{"compound": "K2ZnTiSe4", "space_group": "I-4, tetragonal", "method": "r²SCAN+rVV10", "unit cell volume (16 atoms) [Å³]": 466.2}
{"compound": "La2Pd4Ga3Al3", "space_group": "P6/mmm, hexagonal", "method": "PET-MAD-S 1.6 (machine-learned potential)", "cell volume V [Å³]": 220.8, "number of formula units Z": 1}
{"compound": "ilmenite-type NaNbO3", "space_group": "R-3", "method": "GGA-PBEsol", "conventional cell volume (hexagonal axes, Z = 6) [Å³]": 384.0}
{"compound": "NaGe3P3", "space_group": "P4/m", "method": "r²SCAN+rVV10", "volume of the unit cell (Z = 4) [Å³]": 719.0, "volume per atom [Å³]": 25.68}
{"compound": "TiIr2", "space_group": "Pnma, orthorhombic", "method": "OFR2", "unit cell volume [Å³]": 173.0, "number of atoms in the cell": 12}
{"compound": "Ba3SiO", "space_group": "R-3c", "method": "r²SCAN+rVV10", "volume of the unit cell (hexagonal axes, 30 atoms) [Å³]": 909.0, "volume per atom [Å³]": 30.30}
{"compound": "NaMgCuH4", "space_group": "P2_1/m, monoclinic", "method": "r²SCAN", "cell volume (Z = 2) [Å³]": 150.8}
{"compound": "Ag2GaAlO4", "space_group": "Pnnm, orthorhombic", "method": "PET-OMAD-S (machine-learned potential)", "conventional cell volume (16 atoms) [Å³]": 183.1}
{"compound": "LuTaN2", "space_group": "P6_3/mmc, hexagonal", "method": "r²SCAN+SOC", "volume of the unit cell (Z = 2) [Å³]": 92.21, "volume per atom [Å³]": 11.53}
{"compound": "LaPt2Si", "space_group": "R-3m, rhombohedral", "method": "GGA-PBE", "cell volume (hexagonal axes, Z = 3) [Å³]": 248.8}
{"compound": "Nb5Mo5Si6", "space_group": "Cm", "method": "r²SCAN", "unit cell volume (32 atoms) [Å³]": 482.2}
{"compound": "Cr2AsPS8", "space_group": "Cm, monoclinic", "method": "r²SCAN+rVV10", "cell volume (Z = 2) [Å³]": 495.5, "volume per atom [Å³]": 20.65}
{"compound": "tetragonal Mo2B", "space_group": "I4/mcm", "method": "MACE-MPA-0 (machine-learned potential)", "cell volume [Å³]": 144.3, "number of atoms in the cell": 12, "volume per atom [Å³]": 12.03}
{"compound": "Ga2AlN3", "space_group": "I-4m2, tetragonal", "method": "GGA-PBEsol", "volume of the conventional unit cell [Å³]": 132.7, "number of formula units Z": 2}
{"compound": "ScSH", "space_group": "P-6m2", "method": "HSE", "unit cell volume [Å³]": 37.09, "number of formula units Z": 1, "volume per atom [Å³]": 12.36}
{"compound": "In3P2As", "space_group": "P3m1, trigonal", "method": "GGA-PBE", "volume of the conventional unit cell [Å³]": 164.9, "number of atoms in the cell": 6}
{"compound": "ordered Rb0.75K0.25H", "space_group": "Pm-3m, cubic", "method": "rev-vdW-DF2", "unit cell volume (8 atoms) [Å³]": 194.2, "volume per atom [Å³]": 24.28}
{"compound": "RbTaSI4", "space_group": "C2, monoclinic", "method": "PET-OMAD-S (machine-learned potential)", "unit cell volume [Å³]": 508.8, "number of atoms in the cell": 14}
{"compound": "Ti6O", "space_group": "P-31m, trigonal", "method": "r²SCAN", "volume of the unit cell (7 atoms) [Å³]": 106.6, "volume per atom [Å³]": 15.23}
{"compound": "InVP2Cl2", "space_group": "P-6m2, hexagonal", "method": "vdW-DF-cx", "cell volume V (Z = 1) [Å³]": 130.2}
{"compound": "double perovskite NaLa2RuO6", "method": "r²SCAN", "volume of the conventional unit cell (20 atoms) [Å³]": 266.0, "volume per atom [Å³]": 13.30}
{"compound": "GaAl2BP4", "space_group": "R3m", "method": "PET-OMat-S (machine-learned potential)", "cell volume V (hexagonal axes) [Å³]": 445.2, "number of formula units Z": 3}
{"compound": "La2ZnTiO6", "space_group": "P21/c", "method": "r²SCAN", "cell volume V [Å³]": 247.2, "number of atoms in the cell": 20}
{"compound": "Sc2TaReC4", "space_group": "P6_3/mmc, hexagonal", "method": "r²SCAN", "unit cell volume [Å³]": 179.0, "number of formula units Z": 2}